Simulation summary

crystal & space group & method & E$_{form}$ [eV per atom] \\
\hline
BaFeSi4O10 & P4/ncc & r2SCAN+U & -3.00 \\